First-principles data

monoclinic GeC6P2H18Cl4 (space group P2_1/c, No. 14) by r2SCAN+rVV10 => cell volume (62 atoms) 680.8 Å³
cubic IrCu7 (space group Fm-3m, No. 225) by vdW-DF-cx => unit cell volume (32 atoms) 380.1 Å³
rhombohedral ordered In1.5Ga0.5S3 (space group R3, No. 146) by MACE-MPA-0 (machine-learned potential) => cell volume V (hexagonal axes, 30 atoms) 649.4 Å³
L12 PtNi3 by MACE-MPA-0 (machine-learned potential) => conventional cell volume (Z = 1) 48.85 Å³
InSe3 (space group P1) by HSE06+D3 => unit-cell volume (Z = 2) 237.5 Å³, volume per atom 29.69 Å³
trigonal CoPt2Si6 (space group P-3m1, No. 164) by TM => unit cell volume (Z = 1) 131.0 Å³
D022 TaNi3 (space group I4/mmm) by PBEsol => unit cell volume 95.21 Å³, number of formula units Z 2
tetragonal In5AlN6 (space group P-4m2, No. 115) by PBEsol => unit cell volume 174.0 Å³, number of atoms in the cell 12, volume per atom 14.50 Å³
rhombohedral B6AlP7 (space group R3m, No. 160) by PET-MAD-S 1.6 (machine-learned potential) => volume of the conventional unit cell (hexagonal axes) 532.8 Å³, number of atoms in the cell 42, volume per atom 12.69 Å³
tetragonal Ni2CoPd (space group P4/mmm, No. 123) by PBE => unit cell volume 48.37 Å³, number of atoms in the cell 4
orthorhombic TbNiZn (space group Cmcm, No. 63) by r²SCAN => volume of the conventional unit cell 220.1 Å³, number of formula units Z 4
BaMo3Se3 (space group P63/m) by r²SCAN => unit cell volume (14 atoms) 318.5 Å³